According to DFT (r2SCAN), HgIn (space group R-3m, no. 166) has a vibrational entropy S_vib at T = 50 K of 38.2 J/(mol K), a vibrational entropy S_vib at T = 100 K of 68.0 J/(mol K), a vibrational entropy S_vib at T = 200 K of 101.2 J/(mol K), a vibrational entropy S_vib at T = 298 K of 121.0 J/(mol K), a vibrational entropy S_vib at T = 600 K of 155.6 J/(mol K) and a vibrational entropy S_vib at T = 1000 K of 181.2 J/(mol K).

According to r²SCAN+rVV10, KSn2Br5 (space group I4/mcm, no. 140) has a vibrational entropy S_vib at T = 50 K of 92.8 J/(mol K), a vibrational entropy S_vib at T = 100 K of 198.4 J/(mol K), a vibrational entropy S_vib at T = 200 K of 325.6 J/(mol K), a vibrational entropy S_vib at T = 298 K of 404.0 J/(mol K), a vibrational entropy S_vib at T = 600 K of 541.6 J/(mol K) and a vibrational entropy S_vib at T = 1000 K of 643.2 J/(mol K).